PBE0 gives Al on Ga's site next to a vacancy of Zn in InGaZnO4 (P2/m) (an ordered alloy) (remark: Al_Ga–v_Zn can rearrange into a lower defect) a binding energy for (Al_Ga-V_Zn)²⁻ from Al_Ga⁰ + V_Zn²⁻ (positive if bound) of 0.06 eV. DFT (r2SCAN) predicts that GdSn2 (Cmcm) has a logarithmic derivative of the magnetic moment with respect to volume of 0.03 and a bulk modulus (K) of 58.4 GPa. r2SCAN + spin-orbit coupling predicts that monoclinic Y₂ScIn₃Se₆ (C2/m, #12) (remark: The undoped crystal's own electrons and holes change the coefficient by 10 μV/K or more up to 10¹⁸ per cm³ at 900 K, and the second set's often at heavier doping and lower temperature too. Those values hang on the gap, and on giving electrons and holes the same relaxation time. r2SCAN usually makes a gap too narrow. HSE06 gives these bands a gap of 0.95 eV) has a ratio of electrical conductivity to relaxation time along the highest-conductivity axis at 600 K without doping of 0.025 ×10¹⁸ per Ω m s, a ratio of electrical conductivity to relaxation time along the highest-conductivity axis at 900 K without doping of 0.36 ×10¹⁸ per Ω m s, a second-largest principal value of intrinsic σ/τ at 600 K of 0.013 ×10¹⁸ per Ω m s, a second-largest principal value of intrinsic σ/τ at 900 K of 0.18 ×10¹⁸ per Ω m s, an intrinsic conductivity per relaxation time σ/τ at 600 K along the least conductive axis of 0.012 ×10¹⁸ per Ω m s and an intrinsic conductivity per relaxation time σ/τ at 900 K along the least conductive axis of 0.18 ×10¹⁸ per Ω m s. DFT (r2SCAN) gives the Si_Ga defect (site 5 of 6) in monoclinic InGa₆As₆Sb (Cm, #8) (sublattice concentration 1/18) a unit cell dimension a of 7.121 Å, a b of 4.115 Å, a c-axis length of 23.52 Å, an average nearest-neighbor distance at the 4-coordinate dopant site of 2.417 Å and a change in average atomic volume of 0.247 %.